r2SCAN+U gives IrVO5 in Pnma a unit cell volume (Z = 4) of 428.1 Å³. revPBE+D3 gives Rb3Ti3O(PO4)3(P2O7) in Pca21 a unit cell volume (Z = 4) of 1742 Å³. PBEsol gives Ga6PAs5 in Cm a volume of the conventional unit cell (24 atoms) of 533.0 Å³. optB88-vdW gives PtSeTe in P3m1 a unit cell volume (3 atoms) of 72.28 Å³. PET-MAD-S 1.6 (machine-learned potential) predicts that SnSiGe2 in R3m has a conventional cell volume (hexagonal axes) of 300.0 Å³ and a number of formula units Z of 3. Stillinger-Weber (force field) predicts that Cd3SSeTe in Cm has a unit-cell volume of 343.3 Å³ and a number of formula units Z of 2. r2SCAN+rVV10 predicts that Cs2GdYS4 in P-3m1 has a volume of the unit cell (8 atoms) of 231.2 Å³. BLYP predicts that Zr6RuIn2 in P-62m has a cell volume (Z = 1) of 206.8 Å³. r2SCAN+rVV10 predicts that Cs3Au2Br11 in P21/c has a volume of the unit cell (Z = 4) of 2216 Å³ and a volume per atom of 34.62 Å³. r2SCAN gives Ba2Nb2O5 in P4/mmm a unit cell volume (Z = 6) of 832.7 Å³. PBEsol gives Ce2MnIr4As3 in P-4m2 (remark: not the ground state) a cell volume V (10 atoms) of 173.5 Å³. PBEsol predicts that Ga4P2AsSb in P-4m2 has a unit cell volume of 181.5 Å³ and a number of atoms in the cell of 8. r2SCAN gives BaBi2O4 in Fd-3m a cell volume (56 atoms) of 1098 Å³. SevenNet-0 (machine-learned potential) gives Lu2C3N6 in C2/m a volume of the conventional unit cell of 267.8 Å³, a number of formula units Z of 2 and a volume per atom of 12.17 Å³. HSEsol predicts that K24Bi7AuCl48 in P-1 has a unit cell volume (Z = 1) of 2503 Å³ and a volume per atom of 31.29 Å³. r2SCAN+rVV10 gives CsRb2AlS3 in C2/m a volume of the conventional unit cell of 880.9 Å³ and a number of formula units Z of 4. r2SCAN+rVV10 predicts that ZnCoSe2 in P-4m2 has a volume of the unit cell (4 atoms) of 86.37 Å³. rVV10 gives NbWMoSe6 in Cm a volume of the unit cell of 390.6 Å³ and a number of atoms in the cell of 18. PBEsol predicts that YH2F in P6/mmm has a unit cell volume (Z = 1) of 54.46 Å³. PBEsol predicts that TbMnSb2 in P4/nmm has a volume of the conventional unit cell (8 atoms) of 178.7 Å³. PET-OMat-S (machine-learned potential) predicts that KMgSbBr2Cl4 in C2 has a cell volume (18 atoms) of 586.5 Å³. r2SCAN gives calcite-type InBO3 a conventional cell volume (hexagonal axes, 30 atoms) of 314.7 Å³. PET-OMat-S (machine-learned potential) predicts that Zn2SSe in P-4m2 has a volume of the conventional unit cell of 87.48 Å³ and a number of formula units Z of 1. r2SCAN predicts that D019 MoRh3 has a conventional cell volume of 112.0 Å³ and a number of formula units Z of 2.